DFT results

crystal, symmetry, theory, constant-volume heat capacity at 50 K [J/(mol K)], constant-volume heat capacity at 100 K [J/(mol K)], constant-volume heat capacity at 200 K [J/(mol K)], constant-volume heat capacity at 298 K [J/(mol K)], constant-volume heat capacity at 600 K [J/(mol K)], constant-volume heat capacity at 1000 K [J/(mol K)]
MnPtS4, C2/m, r²SCAN+rVV10, 22.2, 63.0, 114.0, 131.4, 144.6, 147.6
Zn4TeSe3, P-43m, r²SCAN+rVV10, 69.6, 136.0, 179.2, 189.6, 196.8, 198.4
YFeTeO6, P-31c, r²SCAN+U, 20.7, 62.1, 128.7, 166.5, 206.1, 217.8
SnSeS, P6_3mc, r²SCAN+rVV10, 21.3, 45.9, 64.8, 69.9, 73.5, 74.4
TlMo2O2Cl7, Pmmn, r²SCAN+U+rVV10, 103, 178, 244, 265, 288, 295
Mg2Si2As3P, C2, DFT (r2SCAN), 40.0, 90.4, 151.2, 174.4, 192.8, 196.8
Y2Se2S, Immm, r²SCAN+rVV10, 39.0, 83.0, 111.0, 118.0, 123.0, 124.0
AgInGeSe4, I-4, r²SCAN+rVV10, 71.4, 123.2, 157.5, 166.6, 172.2, 173.6
pyrite-type SiN2, -, DFT (r2SCAN), 0.3, 2.7, 18.3, 34.8, 60.0, 69.0
Hf2TiNi2Rh2As4, Pm, DFT (r2SCAN), 75, 173, 240, 257, 271, 273
BaSnP2Se8, P-3, r²SCAN+rVV10, 131, 205, 259, 278, 294, 298
Y4MnOSe6, P63mc, DFT (r2SCAN), 103, 203, 265, 282, 295, 298
Cu2MnAlSe4, I-4, DFT (r2SCAN), 65.6, 127.2, 173.6, 186.4, 196.0, 198.4
Sc3C4, P4/mnc, DFT (r2SCAN), 8.4, 42.0, 97.3, 125.3, 155.4, 166.6
YScOSe2, P4/nmm, DFT (r2SCAN), 33.0, 69.5, 100.5, 111.5, 121.0, 123.5
C4H4ON2S, P-1, r²SCAN+rVV10, 29, 54, 88, 120, 193, 239
LuWO4, P2/c, r²SCAN+U, 20.4, 50.4, 91.8, 114.0, 138.0, 145.2
LaSeF, P-6m2, DFT (r2SCAN), 22.5, 46.8, 64.8, 69.9, 73.5, 74.4
Cs2PdSb2, Cmcm, r²SCAN+rVV10, 81.5, 107.5, 119.5, 122.5, 124.0, 124.5
bazirite (BaZrSi3O9), -, DFT (r2SCAN), 41, 97, 179, 231, 305, 330
PdNF, P-1, r²SCAN+rVV10, 15.0, 31.8, 51.9, 60.3, 68.4, 71.4
Sr2Cu3O5, Cmmm, DFT (r2SCAN), 36, 102, 178, 210, 238, 245
Ni(VO)2(PO4)2, P2_1/c, r²SCAN+U, 26, 88, 189, 246, 326, 354
changchengite (BiIrS), -, DFT (r2SCAN), 20.4, 44.1, 63.3, 69.3, 73.2, 74.4
CsZn2(BO3)Cl2, R32, DFT (r2SCAN), 64.8, 109.8, 152.1, 173.7, 204.3, 216.0
Sc3PbC, Pm-3m, DFT (r2SCAN), 26.0, 60.5, 95.0, 108.5, 120.0, 123.0
LaZnInS3, Pnma, DFT (r2SCAN), 56.4, 100.8, 132.6, 141.6, 147.6, 148.8
NiMnSe2, P-3m1, DFT (r2SCAN), 32.0, 70.0, 90.8, 95.6, 98.8, 99.2
Sr11In3Ga4, Fm-3m, DFT (r2SCAN), 270, 387, 432, 441, 446, 448
NiPtHfO6, P4_2nm, r²SCAN+U, 27.0, 69.3, 135.0, 171.0, 207.9, 217.8
Ba2RhTaO6, P63/mmc, DFT (r2SCAN), 42, 97, 165, 199, 234, 244
Cs2B12Cl12, R-3, DFT (r2SCAN), 148, 247, 359, 445, 569, 616